Computed values

At the r²SCAN level, orthorhombic Cr$_2$MnO$_8$Te (space group #65) (remark: not the ground state) shows a density of states within about 0.4 eV of the Fermi energy of 0.252 states/eV per atom, an electron spin polarization in an energy window around E$_F$ of 50.61 % and a maximum local spin moment of 2.750 Bohr magnetons.
According to r²SCAN, tetragonal AlAu$_2$BaSn (space group #129) has a d$_{NN}$(Au–Al) of 2.57 Å, a d$_{NN}$(Au–Sn) of 2.92 Å and a d$_{NN}$(Ba–Au) of 3.54 Å.